First-principles data

* ordered Ga0.5Al0.5Ge0.5Si0.5As in P3m1: an optimally tuned hybrid (PBE-based) optimally tuned α_SR 25.5 %, spatial spread of the Wannier orbital on which the hybrid functional is tuned 3.75 Å²
* RaGe6N8 in Imm2: an optimally tuned hybrid (PBE-based) optimally tuned α_SR 21.2 %, spatial spread of the Wannier orbital on which the hybrid functional is tuned 1.53 Å²